| compound | space group | case | theory | remark | result |
|---|---|---|---|---|---|
| AgBi4F13 | I-4 | holes | HSE06 + spin-orbit coupling | The holes are so heavy that they may hop rather than move in bands, which the calculation assumes | Seebeck coefficient S at T = 900 K and doping concentration 1e+18 cm⁻³ 822 μV/K; Seebeck coefficient S at T = 900 K and doping concentration 1e+19 cm⁻³ 623 μV/K; Seebeck coefficient S at T = 900 K and doping concentration 1e+20 cm⁻³ 424 μV/K; Seebeck coefficient S at T = 900 K and doping concentration 1e+21 cm⁻³ 222 μV/K |
| Cu3TaNbO8 | P1 | - | r2SCAN+U | - | abs(m_spin) on Cu (SOC) 0.71 μB |
| GaBe2CuS4 | I-42m, no. 121 | - | r2SCAN meta-GGA | - | occupied S 3p band centre relative to the VBM -3.95 eV |
| PtPdSb | P4/nmm, no. 129 | - | r2SCAN meta-GGA | - | per-atom electron population of the occupied Pd(4d) states 9.4; mean energy of the filled palladium 4d states measured from the Fermi level -3.03 eV; per-atom electron population of the occupied Pt(5d) states 9.1; mean energy of the filled platinum 5d states measured from the Fermi level -3.87 eV; per-atom electron population of the occupied Sb(5s) states 1.6; mean energy of the filled antimony 5s states measured from the Fermi level -10.27 eV |
| Ba2CuTe2F2 | P-4m2 | - | r2SCAN+rVV10 | - | enthalpy of formation -2.42 eV atom⁻¹ |
| RbTbSe2(10-14)/rhombohedral Al2O3(0001) junction | - | - | r2SCAN+rVV10 | - | ideal work of separation 1.16 J/m2; shortest interatomic distance across the interface 2.40 angstrom; interface dipole Δ -0.22 eV |
| ZnPrSbO | P4/nmm, no. 129 | (001) surface, a half layer of Zn termination above Sb, from the bulk band edges | HSE06 hybrid DFT | 4f levels left out | E_vac − E_VBM 4.73 eV |
| α-Al2O3 | R-3c | Rh on Al's site | r2SCAN with HSE06 band edges | further charges may be stable | acceptor ionization energy (0/1-) 5.58 eV; (0/1-) acceptor level below the conduction band 2.51 eV; (1-/2-) double acceptor level above the valence band 6.34 eV; (1-/2-) double acceptor level below the conduction band 1.75 eV; (2-/4-) transition level above the valence band 7.80 eV; (2-/4-) transition level below the conduction band 0.29 eV |
| AuRhSr3 | P21/c, no. 14 | - | r2SCAN meta-GGA | - | Sr 4d projected DOS at the Fermi level (states/eV per Sr atom) 0.34; Rh 4d projected DOS at the Fermi level (states/eV per Rh atom) 0.36; Au 5d projected DOS at the Fermi level (states/eV per Au atom) 0.019 |
| Pb2Hg4O(NO3)6 | Fd-3m | - | HSE06 hybrid DFT | - | computed band gap Eg 3.50 eV |
| ScAgF4 | P21/c, no. 14 | hole-type charge carriers | HSE06 + spin-orbit coupling | - | Seebeck coefficient S at T = 300 K and doping concentration 1e+18 cm⁻³ 653 μV/K; Seebeck coefficient S at T = 300 K and doping concentration 1e+19 cm⁻³ 455 μV/K; Seebeck coefficient S at T = 300 K and doping concentration 1e+20 cm⁻³ 263 μV/K; Seebeck coefficient S at T = 300 K and doping concentration 1e+21 cm⁻³ 106 μV/K |
| Ga4Cu2La3 | C2/m, no. 12 | - | r2SCAN meta-GGA | - | average Ga-site bond length (3 nearest neighbors) 2.623 angstrom |
| TiRu3 | Pm-3m | - | HISS | - | computed band gap Eg 0.00 eV |
| Rh2CuSr4O9 | C2, no. 5 | - | r2SCAN meta-GGA | - | magnetization 0.090 T; spin polarisation P(EF) -100 % |
| Mn2NdBaO5 | P4/mmm, no. 123 | - | r2SCAN+U | - | real relative permittivity (n² − k²) at 633 nm 3.4; imaginary dielectric function ε2(633 nm) 0.18 |
| Ba2ZrO4(110)/ZnSnAs2(101) junction, lattice match 2 | - | - | r2SCAN+rVV10 | - | ideal work of separation 0.660 J/m2; shortest interatomic distance across the interface 1.94 angstrom; interface dipole Δ -0.767 eV |
| Cr5Ti | C2/m, no. 12 | (010) plane strained biaxially by -1.6% | GGA-PBEsol | - | volume 11.6 Å^3/atom |
| germanium diselenide | Fdd2, no. 43 | gallium substituting for germanium (GaGe), 8a site at x = 0, y = 0, z = 0, growth conditions giving the lowest defect formation energy | r2SCAN+rVV10 with HSE06 band edges | further charges may be stable | formation energy at the VBM for charge state 0 0.83 eV; formation energy at the VBM for charge state -1 1.59 eV |
| zincblende cadmium telluride | F-43m, no. 216 | indium–chlorine complex (InCd–ClTe) | HSE06 hybrid DFT | - | metastable (2+/1+) double donor level above the valence band 1.07 eV; metastable (2+/1+) double donor level below the conduction band 0.44 eV; metastable (1+/0) donor level above the valence band 0.90 eV; metastable donor ionization energy (1+/0) 0.61 eV |
| Nb11Cr2O8 | I4/mmm, no. 139 | - | GGA-PBEsol | - | theoretical density 7.51 g/cm³; formation energy ΔEcp relative to the most competing phases 89 meV per atom; D(EF) 0.59 per eV per atom |
| SrIrO3 | Cmcm | - | r2SCAN meta-GGA | - | density of states at the Fermi level with spin-orbit coupling 0.38 per eV per atom |
| AlGaIr2 | P4/mmm, no. 123 | - | r2SCAN meta-GGA | - | ρλ along the worst axis 22.2 ×10⁻¹⁶ Ω m² |
| CrRb2CsO4 | I-42m, no. 121 | - | r2SCAN+U | - | Nv at 300 K 7.5e+20 cm^-3; VB1–VB2 splitting in the spin channel of the VBM 2.19 eV; ΔE to VB top of opposite spin 2.36 eV |
| Hg3MgLi2 | P4/mmm, no. 123 | - | r2SCAN meta-GGA | - | interband part of Im ε(ω) at a photon energy of 0.5 eV 50; interband part of Im ε(ω) at a photon energy of 0.75 eV 30; interband part of Im ε(ω) at a photon energy of 1 eV 35; interband part of Im ε(ω) at a photon energy of 1.25 eV 25; interband part of Im ε(ω) at a photon energy of 1.5 eV 20; interband part of Im ε(ω) at a photon energy of 2 eV 14 |